formula	symmetry	system	functional	electronic heat capacity coefficient γ [mJ/(mol K²)]
Ni5MgP2(010) surface	Immm	6.4 Å film	PBEsol+DMFT	24.152
Ti2TaV3C4	P-3m1	at 4 GPa	PBEsol+DMFT	22.38
CdPt2Mo	P4/mmm	on the lattice of CrPt2Cd	PBEsol+DMFT	6.760
W3TiC4	P-6m2	-	PBEsol+DMFT	12.576